Simulation summary

Task: estimate the G0W0 from r²SCAN result for PtGeS (P213).
Answer: G0W0 Fermi surface complexity factor for electrons 5.4, m_e* (G0W0, lightest direction) 2.10 m_0, G₀W₀ conduction-band effective mass in the heavy-mass direction 2.10 m_0, assured n-type complexity factor calculated with G0W0 3.9 and assured G0W0 electron DOS effective mass 2.80 m_0

Q: What does r²SCAN+U give for CoF5Fe (Immm)?
A: The valence-band separation E_v1 − E_v2 within the VBM spin channel is 0.41 eV.

Task: estimate the rev-vdW-DF2 result for S2Se4TiW2 (P3m1).
Answer: formation enthalpy -0.80 eV/atom

Q: What does hybrid DFT (HSE06) give for O4WY (Cmmm)?
A: The calculated lowest direct bandgap is 2.32 eV.

Task: estimate the DD-RSH-CAM result for a substitutional K impurity at the Ba site in rhombohedral barium titanium oxide.
Answer: (0/-) level relative to the valence band maximum 1.33 eV and (0/-) level's depth below the conduction band minimum 3.89 eV

Q: What does r²SCAN+rVV10 give for Ba3Mo2O9 (R-3c)?
A: The mass per unit volume is 6.14 g/cc, the energy relative to the most stable decomposition products is -5 meV/atom and the cohesive energy is 6.02 eV/atom.

Q: What does DFT (r2SCAN) give for F6Sn2Sr (C2/c)?
A: The VB1–VB2 splitting is 0.28 eV.

Q: What does r²SCAN+rVV10 give for Ce3LiRb4Se8 (R-3m)?
A: The calculated E_g is 0.00 eV.